- Ag2SiO3 (silver metasilicate) [P212121], (010) surface, Ag termination above O and AgSi: r2SCAN directionally averaged tensile surface stress -0.1 N/m
- Ca2Pd3Al [R-3m], (0001) surface, ending in half a plane of Al over Ca: r2SCAN directionally averaged tensile surface stress 1.9 N/m
- ordered Hg0.75Cd0.25Se [Pmn21], (010) surface, HgCdSe2 termination above Hg2Se2: r2SCAN+rVV10 directionally averaged tensile surface stress 0.3 N/m
- L10 PtZn, (100) surface, half a plane of Pt termination above Zn: r2SCAN directionally averaged tensile surface stress 1.8 N/m
- Ni5Sb2 [C2/m], (101) surface, Ni5Sb2 termination above Ni5Sb2: r2SCAN directionally averaged tensile surface stress 2.5 N/m
- FeIr3 [I4/mmm], (101) surface, half a plane of Fe termination above Ir: r2SCAN directionally averaged tensile surface stress 2.5 N/m
- Ca2YW2O8(AsO4) [I41/a], (001) surface, 2 O termination above Ca: r2SCAN directionally averaged tensile surface stress 0.9 N/m
- ordered W0.75Mo0.25 [Immm], (011) surface, half a plane of Mo termination above W: r2SCAN directionally averaged tensile surface stress 3.9 N/m
- ScFeC2 [P4/nmm], (111) surface, C termination above ScC: r2SCAN directionally averaged tensile surface stress 1.6 N/m
- Y11Sn10 [I4/mmm], (101) surface, 2 Sn termination above Y: r2SCAN directionally averaged tensile surface stress 1.8 N/m
- HoCoGa [Pnma], (001) surface, ending in Ho over Ga: r2SCAN directionally averaged tensile surface stress 1.7 N/m
- SrRu2As2 [I4/mmm], (001) surface, half a plane of Sr termination above As: r2SCAN directionally averaged tensile surface stress 1.0 N/m
- PrRhGe3 [I4mm], (100) surface, PrRhGe3 termination above PrRhGe3: r2SCAN directionally averaged tensile surface stress 2.4 N/m
- tetragonal Zr2Fe, (211) surface, Fe termination above Zr: r2SCAN directionally averaged tensile surface stress 0.9 N/m
- CaGa2As2 [R-3m], (10-14) surface, Ga termination above CaAs2: r2SCAN directionally averaged tensile surface stress 0.4 N/m
- Ca2InN [Cmcm], (021) surface, half a plane of Ca termination above N: r2SCAN directionally averaged tensile surface stress 0.7 N/m
- Sr3Zn3Al [C2/m], (010) surface, Sr3Zn3Al termination above Sr3Zn3Al: r2SCAN directionally averaged tensile surface stress 0.8 N/m
- FeAl2 [Fddd], (001) surface, FeAl2 termination above FeAl2: r2SCAN directionally averaged tensile surface stress 2.1 N/m
- Y3Ga9Al2 [Immm], (001) surface, Y termination above 2 Ga: r2SCAN directionally averaged tensile surface stress 1.1 N/m
- Cu2PtO5 [C2/c], (100) surface, O termination above Cu: r2SCAN directionally averaged tensile surface stress 2.7 N/m
- Ca2NiRuO6 [C2/m], (31-1) surface, ending in half a plane of O over half a plane of O and O: r2SCAN directionally averaged tensile surface stress -0.6 N/m
- YScZn2Sn2 [P63/mmc], (0001) surface, half a plane of Y termination above Sn: r2SCAN directionally averaged tensile surface stress -0.3 N/m
- Pb(AsF6)F [P-1], (011) surface, ending in PbF over F: r2SCAN+rVV10 directionally averaged tensile surface stress 0.0 N/m
- CdAlSbSe [R3m], (11-20) surface, CdAlSbSe termination above CdAlSbSe: r2SCAN+rVV10 directionally averaged tensile surface stress 0.4 N/m